rhombohedral Au2C2Hf3 in #166 by DFT (r2SCAN) (remark: with spin-orbit coupling) → formation energy with respect to competing phases 48 meV/atom
Ga3Al3O8 in Cm by DFT (r2SCAN) → formation energy with respect to competing phases 50 meV/atom